Simulation summary

[a dielectric-dependent hybrid+SOC] LaScO3/LaGa0.75In0.25O3 on Sr0.5Pb0.5Hf0.25Sn0.75O3(001): valence-band offset (first layer minus the second layer) = -0.050 eV, calculated energy gap of the first layer = 6.153 eV, calculated energy gap of the second layer = 5.151 eV